First-principles data

Compound; Symmetry; Case; Functional; Remark; Result
Nb₂S₉; P1̄, triclinic; -; HSE06; -; calculated band gap 2.0 eV
Cs₃Pb₂NpS₆; C2/m, monoclinic; -; HSE06; -; calculated band gap 1.5 eV
MgCd₄S₅; I4̄, tetragonal; -; r2SCAN+U, scaled to measurement; -; Mn²⁺ emission energy (r2SCAN+U) 2.23 eV
HfZrNb2; Cmm2; -; HSE06; -; cell volume per atom 20 Å3/atom
Ca2PdCuP2; P-6m2; +2% biaxial strain in the (0001) plane; SCAN; -; cell volume per atom 20 Å3/atom
Rb₂LiPuF₆; Fm3̄m, cubic; -; r2SCAN; -; "convex hull distance ΔE_hull 66 meV/atom; cohesive energy of the solid 4.58 eV/atom; volumetric mass density 5.42 g/cm^3; formation enthalpy with spin-orbit coupling -3.409 eV/atom"
Zr₃As₂P; P3̄m1, trigonal; -; r2SCAN; -; density of states at the Fermi energy 0.49 per eV per atom
LaHf₅; P6̄2m, hexagonal; -; r2SCAN; -; "free-carrier plasma frequency 2.66 eV; root-mean-square Fermi velocity 2.68 ×10⁵ m/s; λ × ρ0 20.8 ×10⁻¹⁶ Ω m²; min. plasma freq. 2.38 eV; maximum plasma frequency 2.79 eV; resistivity × MFP along the best axis 19.5 ×10⁻¹⁶ Ω m²"
SnGeO₃; R3̄, rhombohedral; T = 300 K; r2SCAN+rVV10; -; "cubic-to-harmonic force ratio in percent at classical thermal displacements 14; 4ph percentage of the scattering rate of heat-carrying modes 2; 100 × κC/(κP + κC) 1"
RbPaF₆; Cmme, orthorhombic; -; r2SCAN+rVV10; -; "calculated smallest direct band-gap energy Eg,dir 4.61 eV; calculated fundamental gap including spin–orbit effects 4.41 eV"
CuAu₄Zn₄; I4/mmm, tetragonal; -; r2SCAN; -; "average Cu Bader charge 0.12 e; average Au Bader charge -0.52 e; average Zn Bader charge 0.49 e"
Bi₂O₂Se; C2/c, monoclinic; O vacancy (VO); HSE06; further charges may be stable; "(+2/0) CTL above the VBM 1.48 eV; (+2/0) CTL below the CBM 0.13 eV"